Calculated properties

CaGe2PtSi (I4mm, tetragonal) | DFT (r2SCAN) | resistivity at 300 K: 22.6 μΩ cm
delafossite copper scandium oxide (R-3m, rhombohedral), electron transport | PBEsol on HSE06 bands (remark: The mobility isn't shown to be converged with the carriers' mesh of wavevectors; The power factor isn't converged with the carriers' mesh of wavevectors) | drift mobility at 300 K (a): 85 cm²/(V s) | drift mobility at 300 K (c): 65 cm²/(V s)
Al5N4Sb (R3m) | DFT (r2SCAN) (remark: without LO-TO splitting) | top optical phonon: 842 cm⁻¹
cubic scandium oxide (Ia-3, cubic), Mg replacing Sc adjacent to Mg replacing Sc | PBE0 (remark: the host may rearrange around Mg_Sc–Mg_Sc(+2); the host may rearrange around Mg_Sc(+1)) | binding energy (positive if they attract) (Mg_Sc(+1) + Mg_Sc(+1) → Mg_Sc–Mg_Sc(+2)): 0.89 eV
N2RhSr2 (I4/mmm, tetragonal) | DFT (r2SCAN) | magnetisation: 0.13 T | spin polarisation at Fermi level: 91 %
Ga3Lu2N3Zr4 (Cmcm, orthorhombic), (010) surface | DFT (r2SCAN) | work function: 3.55 eV
CdPt2Si (Pmmn, orthorhombic) | DFT (r2SCAN) | interband ε2 (3 eV): 11 | interband ε2 (5 eV): 6.9
Sc5In2Sb (I4/mcm) | DFT (r2SCAN) | resistivity times mean free path along worst axis: 32.9 ×10⁻¹⁶ Ω m² | spin polarisation of current: 23 %
NTc2 (P6_3/mmc, hexagonal) | DFT (r2SCAN) | density: 10.44 g/cm³ | energy above competing phases: -27 meV/atom | cohesive energy: 5.98 eV/atom | states at Fermi level: 0.46 per eV per atom
(AlxY1−x)2O3 (x = 0.75) (R-3c, rhombohedral), randomly mixed alloy | hybrid DFT (HSE06) (remark: The cell didn't keep the structure that is given, since its atoms moved up to 1.3 Å from their sites, so its values are those of a distorted form) | calculated band gap: 6.11 eV
Ce2Cs2MgSe6 (C2/m, monoclinic) | r2SCAN+rVV10 | nearest neighbours (Mg–Se): 2.81 Å | nearest neighbours (Ce–Se): 2.85 Å | nearest neighbours (Cs–Se): 3.59 Å
Sc3Pt2In3 (P-62m) | DFT (r2SCAN) | mean Bader charge (Sc): 1.59 e | mean Bader charge (Pt): -1.83 e | mean Bader charge (In): -0.38 e
barite (barium sulfate), (100) surface, terminated by O (out of 3 O) over S, 2 O (out of 3 O), BaO, BaO and 3 O | DFT (r2SCAN) | filled surface states above valence top: 1.07 eV | empty surface states below conduction bottom: 0.68 eV | tensile surface stress averaged over directions: 0.4 N/m
Au6MgY (C2/m, monoclinic) | DFT (r2SCAN) | states at the Fermi level: 0.33 per eV per atom
F2OPd2 (I4_1/amd, tetragonal), electron transport | r2SCAN with spin–orbit coupling (remark: The undoped crystal's own electrons and holes change the coefficient by 10 μV/K or more up to 10¹⁸ per cm³ at 900 K, and the second set's often at heavier doping and lower temperature too. Those values hang on the gap, and on giving electrons and holes the same relaxation time. r2SCAN usually makes a gap too narrow. HSE06 gives these bands a gap of 2.87 eV) | highest power factor over relaxation time (300 K): 15 ×10¹⁰ W/(m K² s) | highest power factor over relaxation time (600 K): 31 ×10¹⁰ W/(m K² s) | highest power factor over relaxation time (900 K): 40 ×10¹⁰ W/(m K² s)
BiSb3Se6 (P21/m), Sn on Sb's site, site 2e at 0.94 0.25 0.17, in the growth that favours it most | r2SCAN+rVV10 with HSE06 band edges | formation energy with Fermi level at valence band top (charge 0): 0.47 eV | formation energy with Fermi level at valence band top (charge -1): 0.47 eV
monosodium phosphoramidate (NaPO3NH3) (P6_3, hexagonal), electron transport | HSE06 with spin–orbit coupling | Seebeck coefficient at 300 K (doping 1e+18 per cm³): -405 μV/K | Seebeck coefficient at 300 K (doping 1e+19 per cm³): -214 μV/K | Seebeck coefficient at 300 K (doping 1e+20 per cm³): -69 μV/K
Mg4Se6Sn (Cc, monoclinic), H at an interstitial site | DD-RSH-CAM | transition level above valence band (+1/-1): 2.28 eV | transition level below conduction band (+1/-1): 1.04 eV
Mg14SnSi (P-6m2) | DFT (r2SCAN) | interband ε2 (0.5 eV): 134 | interband ε2 (0.75 eV): 100 | interband ε2 (1 eV): 81 | interband ε2 (1.25 eV): 56 | interband ε2 (1.5 eV): 44 | interband ε2 (2 eV): 19
Ca3Sn2Sr (Pmc2_1, orthorhombic), electron transport | r2SCAN with spin–orbit coupling (remark: The undoped crystal's own electrons and holes change the coefficient by 10 μV/K or more up to 10¹⁸ per cm³ at 600 K and up to 10¹⁹ at 900 K, and the second set's often at heavier doping and lower temperature too. Those values hang on the gap, and on giving electrons and holes the same relaxation time. r2SCAN usually makes a gap too narrow. HSE06 gives these bands a gap of 0.57 eV) | highest power factor over relaxation time (with a coefficient of at least 100 microvolt per K, 300 K): 6.7 ×10¹⁰ W/(m K² s)
β-cadmium diphosphide (P4_32_12, tetragonal) | PBE0 | energy of formation: -0.20 eV per atom
MoO6Sr2Tm (C2/m, monoclinic) | hybrid DFT (HSE06) (remark: 4f moments left out) | sizes of the largest moments within atomic spheres (Mo): 0.50 μB
Ca2Cl5Fr3I2 (I4/mmm, tetragonal) | r2SCAN+rVV10 shifted to the HSE06 gap | refractive index at long wavelengths: 1.75 | electronic permittivity: 3.07 | refractive index at 589 nm: 1.78 | birefringence at long wavelengths: 0.013 | birefringence at 589 nm: 0.016 | Abbe number: 35
Ni(111) on BeAl2O4(101) (olivine structure) | r2SCAN+rVV10 (remark: this method failed a lab check: a work of adhesion's change between two substrates) | work of separation: 1.46 J/m² | work of adhesion (at most twice the metal's surface energy): 1.46 J/m² | contact angle: 114 degrees